Within vdW-DF3-opt2, Cd2Zn3S2Te3 (space group R3m) (remark: doubtful: it includes the strain energy of another functional's geometry) is found to have a formation energy from the elements of -0.5 eV per atom. EuNiGeSi (space group Cmcm, no. 63) was studied in r2SCAN meta-GGA, where its formation energy from the elements equals -0.7 eV per atom. Within r2SCAN meta-GGA, Ni2Pd2In5Bi (space group P3m1, no. 156) is found to have a formation energy from the elements of -0.3 eV per atom. Mg2I3Cl (space group C2/m, no. 12) was studied in r2SCAN+rVV10, where its formation energy from the elements equals -1.4 eV per atom. Co5PdGe3 (space group Amm2, no. 38) was studied in SCAN+rVV10 (remark: doubtful: it includes the strain energy of another functional's geometry), where its formation energy from the elements equals -0.2 eV per atom. Within SevenNet-0 (machine-learned potential), InTaP2O8 (space group C2/m, no. 12) is found to have a formation energy from the elements of -2.3 eV per atom. ScTiAs (space group P4/nmm, no. 129) was studied in r2SCAN meta-GGA, where its formation energy from the elements equals -1.1 eV per atom. Within r2SCANh, Bi4Ge5O14(BO3)F (space group Pm, no. 6) is found to have a formation energy from the elements of -1.7 eV per atom. Within HSE06 hybrid DFT, Sn4S2SeTe (space group Cm, no. 8) is found to have a formation energy from the elements of -0.3 eV per atom. Within HSE06 hybrid DFT, CdHgSn2Se2 (space group Pmma) (2 + 2 superlattice) (remark: doubtful: it includes the strain energy of another functional's geometry) is found to have a formation energy from the elements of -0.2 eV per atom. Y3N2 (space group R-3m, no. 166) was studied in r2SCAN meta-GGA, where its formation energy from the elements equals -1.5 eV per atom. RuZn5 (space group Cmmm) was studied in r2SCAN meta-GGA, where its formation energy from the elements equals -0.1 eV per atom.